Calculated properties

## C8H10N2 [P2_1/c, monoclinic]
r2SCAN+rVV10 results
electron effective mass along an axis tilted 3 degrees from [101]: 0.79 m0
electron effective mass along an axis tilted 16 degrees from [10−1]: 5.4 m0
electron effective mass m_e* along the b direction: 10 m0

## UTiNb2O10 [Fddd, orthorhombic], n-type carriers
r2SCAN + spin-orbit coupling results
remark: The electrons are so heavy that they may hop rather than move in bands, which the calculation assumes
Seebeck coefficient at room temperature and a carrier concentration of 1e+18 cm⁻³: -806 uV/K
Seebeck coefficient at room temperature and a carrier concentration of 1e+19 cm⁻³: -608 uV/K
Seebeck coefficient at room temperature and a carrier concentration of 1e+20 cm⁻³: -409 uV/K
Seebeck coefficient at room temperature and a carrier concentration of 1e+21 cm⁻³: -208 uV/K

## film of Nb2B3(010) on NiAl(110)
r2SCAN+rVV10 results
work of separation (WoS): 3.65 J/m2
minimum interfacial distance: 2.20 Å
work function difference (film minus the substrate): -0.71 eV

## PbFCl-type neodymium oxychloride, native neodymium interstitial (Nd_i)
DD-RSH-CAM results
remark: 4f levels left out
(0/−) acceptor level above the valence band: 5.59 eV
(0/−) acceptor level below the conduction band: 1.65 eV
(−/2−) double acceptor level above the valence band: 6.54 eV
(−/2−) double acceptor level below the conduction band: 0.70 eV
(2−/3−) triple acceptor level above the valence band: 6.90 eV
(2−/3−) triple acceptor level below the conduction band: 0.34 eV

## HfNiPd [Amm2]
r2SCAN results
Hf 5d PDOS at E_F (states/eV/Hf atom): 0.61
Ni 3d PDOS at E_F (states/eV/Ni atom): 0.28
Pd 4d PDOS at E_F (states/eV/Pd atom): 0.13

## CaV2O4 [P1]
r2SCAN+U results
net spin moment: 0.38 μ_B/atom

## Mo5C2 [C2/c, monoclinic]
r2SCAN results
intraband plasma frequency: 3.56 eV
root mean square (RMS) electron velocity on the Fermi surface: 3.22 ×10⁵ m/s
resistivity–mean free path product (ρλ): 13.4 ×10⁻¹⁶ Ω m²
smallest principal plasma frequency: 3.12 eV
largest intraband plasma frequency: 3.85 eV
ρλ product along the best axis: 12.0 ×10⁻¹⁶ Ω m²

## RbAcSeTe [R3m, rhombohedral], on the lattice of KAcSeTe
PBEsol results
frequency of the lowest Γ-point optical mode (negative values denote imaginary frequencies): 70.77 1/cm
average high-frequency dielectric constant: 5.703
orientationally averaged refractive index in the long-wavelength limit: 2.388
birefringence (n_e − n_o): -0.318